Computed values

Compound; Space group; System; Theory; Remark; Result; experiment
WMn₂In; P4/mmm; -; LDA; -; ΔEf 0.2 eV/atom; -
Ag₂HgSiSeS₃; Cm; substitutional Sn on the Se site; the study of a defect (r²SCAN, against HSE06's band edges); -; "defect formation energy E_f (EF at midgap, most favorable chemical potentials) 1.74 eV; formation energy of the defect on its preferred site (Fermi level at midgap, most favourable chemical potentials) 1.74 eV"; -
SiO2; Pnnm; -; r²SCAN shifted to the HSE06 gap; -; "zero-frequency electronic refractive index 1.43; electronic dielectric constant 2.06; index of refraction at 589 nm 1.44; long-wavelength Δn 0.001; birefringence (λ = 589 nm) 0.001; Abbe number Vd 90"; "SiO2 (amorphous): refractive index 1.45 (infrared), electronic permittivity 2.13 (293 K, square of refractive index); SiO2 (quartz (amethyst), P3121): size of the birefringence 0.009 (single crystal)"
c-BN; -; vacant B site; HSE; -; "(-2/-3) CTL above the VBM 3.82 eV; (-2/-3) CTL below the CBM 1.97 eV"; -
Cu₂HgSnTe₃S; Cm; -; r²SCAN+SOC; The undoped crystal's own electrons and holes change the coefficient by 10 μV/K or more up to 10²⁰ per cm³ at 300 K, up to 10²⁰ at 600 K and up to 10²⁰ at 900 K, and the second set's often at heavier doping and lower temperature too. Those values, of which some even have their sign reversed, hang on the overlap, and on giving electrons and holes the same relaxation time. r2SCAN can close a real gap. HSE06 gives these bands a gap of 0.25 eV; "S (undoped, 300 K) 4 uV/K; S (undoped, 600 K) -11 uV/K; S (undoped, 900 K) -23 uV/K"; -
Li₄RhIrGa₂; P4̄m2; -; r²SCAN; -; atomic volume 13 A^3/atom; -
LaMg₆Zn₆; Immm; -; r²SCAN; -; "elastic constant C11 102 GPa; elastic constant C12 40.5 GPa; elastic constant C13 32.0 GPa; elastic constant C22 122 GPa; elastic constant C23 14.2 GPa; elastic constant C33 135 GPa"; -
Sr2Bi2O2S3; C2/m; -; r²SCAN; -; "me* along b 0.19 m0; me* at 17° from [101] 0.86 m0; me* at 4° from [101̄] 4.1 m0"; -
Im-3m W(110) on Fm-3m HgF2(110); -; -; r²SCAN+rVV10; -; "shortest distance across the interface 1.93 Å; interfacial dipole shift -0.89 eV"; -
Zn₂Ni₃O₈; P6₃mc; -; r²SCAN+U; without LO-TO splitting; maximum zone-center phonon frequency (no LO-TO splitting) 742 1/cm; -
HfTaFe₂; P4/mmm; -; r²SCAN; -; "color coordinate L* 77; redness (a*) 2; CIELAB b* 0.00; C* value in CIELAB color space 2"; -
CrRuRh₂; I4/mmm; -; r²SCAN; -; "hyperbolic bandwidth 0.00 eV; ⟨ε2^inter⟩ (800–2500 nm) 76"; -
Zr3AlC2 MAX phase; P63/mmc; dilute Co solute; r²SCAN; "it replaces Al; with a chemical potential of -0.73 eV for the replaced atom"; heat of solution ΔH_sol from the pure element 1.11 eV; -
SrMoSiO5; C2/c; (110) surface, ending in SiO over O, from the bulk band edges; r²SCAN+U; -; surface EA 5.5 eV; -
BaSrCu₂Se₂F₂; P4mm; substitutional Br on the Se site, at (0, 0, 0.5), Wyckoff 1a; r²SCAN with HSE06 band edges; -; "(+1/-1) CTL above the VBM 2.09 eV; (+1/-1) CTL below the CBM 0.44 eV"; -
Mg₂ZrS₃; P3̄m1; -; r²SCAN+rVV10, for the best-conducting or the mean polarisation; -; lowest plasmon energy ħω_p (highest-conductivity or averaged polarization) 2.10 eV; -
YRh₃In₂; P3̄m1; -; r²SCAN; -; "color coordinate L* 75; redness (a*) -2; CIELAB b* 2; C* value in CIELAB color space 3"; -
LaNiP; P6₃/mmc; La_Ni + Ni_La antisite pair, charge: 0; r²SCAN; -; energy cost of swapping two nearby atoms 5.83 eV; -
Ag3NSeO3; R3c; Cl on O's site, in equilibrium with the phases into which the crystal would decompose; r²SCAN with HSE06 band edges; further charges may be stable; "energy of formation for net charge 0 with the electron chemical potential at the VBM 2.22 eV; energy of formation for net charge -1 with the electron chemical potential at the VBM 2.77 eV"; -
HfPd₂Zn₂; C2/c; -; r²SCAN; -; "real part of the dielectric function at 633 nm -2.2; imaginary part of the dielectric function at 633 nm 22"; -
Y₂RhAl₃; P6₃/mmc; -; r²SCAN; -; "absorption cross section per unit volume of a small sphere in water from 400 to 700 nm 15 μm²/μm³; absorption cross section per unit volume of a small sphere in water from 700 to 1350 nm 5.7 μm²/μm³"; -
CaCoC; P-1; -; r²SCAN; -; "μ0M 0.063 T; P(EF) 74 %"; -
Ir₂Si; Pnma; -; r²SCAN; -; shortest Ir–Si bond length 2.41 Å; -
Mg₂Cu₃Ga₂; C2/m; -; r²SCAN; -; "real part of the dielectric function at 633 nm -13; imaginary part of the dielectric function at 633 nm 30"; -